Computed values

Compound	Symmetry	Functional	Remark	Result
Mo4 Te3	No. 12	r²SCAN+rVV10	-	unit cell volume (28 atoms) 610.4 Å³
Ag2 Cu1 Zn1	No. 99	PBEsol	-	conventional cell volume 58.12 Å³; number of formula units Z 1; volume per atom 14.53 Å³
Mg2 S1 Se1	No. 194	r2SCAN	-	unit-cell volume 151.5 Å³; number of formula units Z 2
Li1 Rh2 Si2	No. 127	rSCAN	-	unit cell volume 134.3 Å³; number of formula units Z 2
Co1 F6 Fe1	No. 13	r²SCAN+U	-	conventional cell volume 417.6 Å³; number of formula units Z 4
Mg6 N1 P3	No. 206	r2SCAN	-	conventional cell volume (Z = 8) 1518 Å³
Cs2SeTe2	Cmc21	MACE-MPA-0 (machine-learned potential)	doubtful: it relaxed to a cell whose proportions differ from the given one's by over 8%	unit cell volume 954.4 Å³; number of formula units Z 4
Bi1 Ru4 Zr3	No. 166	r²SCAN+rVV10	-	unit cell volume (hexagonal axes) 418.1 Å³; number of atoms in the cell 24
Cd2 Cu1 Sc1 Te4	No. 42	PBEsol	-	unit-cell volume (Z = 4) 1016 Å³
C4 Nb2 Si1 Ti1	No. 156	PBEsol	-	conventional cell volume (8 atoms) 101.5 Å³; volume per atom 12.69 Å³
Pd8GeS	P-4	r²SCAN+rVV10	-	unit cell volume 149.3 Å³; number of formula units Z 1; volume per atom 14.93 Å³
Ge1 O4 Ti1	No. 13	r2SCAN	-	volume of the conventional unit cell 120.7 Å³; number of atoms in the cell 12